DFT results

Q: What does rev-vdW-DF2 give for tetragonal GeSb$_{2}$Se$_{4}$ [No. 119]?
A: The cell volume (Z = 2) is 367.3 Å³.

Q: What does GGA-PBEsol give for orthorhombic In$_{5}$GaP$_{6}$ [No. 21]?
A: The cell volume is 586.5 Å³ and the number of atoms in the cell is 24.

Q: What does GGA-PBEsol give for FeCo4Pt [P6/mmm]?
A: The cell volume is 68.95 Å³ and the number of atoms in the cell is 6.

Task: estimate the rev-vdW-DF2 result for hexagonal LaHg$_{2}$ [No. 191].
Answer: cell volume (Z = 1) 77.91 Å³ and volume per atom 25.97 Å³